Computed values

Within PET-OMat-S (machine-learned potential), hexagonal AuO2Sc [P63/mmc, no. 194] is found to have a volume of 14.2 Å³/atom.
cubic Mn2N4Sn [Fd-3m, no. 227] was studied in r2SCAN, where its volume equals 10.7 Å³/atom.